According to r²SCAN, LaSF (P4/nmm) has a number of 5d electrons per lanthanum atom in filled states of 1.4, a La 5d-band center vs. VBM (occupied states) of -3.41 eV, a number of 4f electrons per lanthanum atom in filled states of 0.2, a La 4f-band center vs. VBM (occupied states) of -2.09 eV, a number of 3p electrons per sulfur atom in filled states of 4.6 and a S 3p-band center vs. VBM (occupied states) of -1.35 eV. According to PBEsol, Ti5Si (Cmmm) (at 5 GPa) has a V/N of 15 A^3/atom.